| formula | space group | system | functional | Seebeck coefficient calculated with AMSET at 300 K and a hole concentration of 10¹⁹ cm⁻³ [μV/K] |
|---|---|---|---|---|
| Lu2O2S | P-3m1 | temperature: 300, carriers: holes, doping: 19 | AMSET in r2SCAN with spin-orbit coupling | 326 |
| PbGeTe₂ | R3m, #160 | temperature: 300, carriers: holes, doping: 19 | AMSET in r2SCAN with spin-orbit coupling | 295 |
| zinc-blende beryllium oxide | - | temperature: 300, bands: hse06, carriers: holes, doping: 19 | AMSET (r2SCAN's bands fitted to HSE06's, with spin-orbit coupling) | 488 |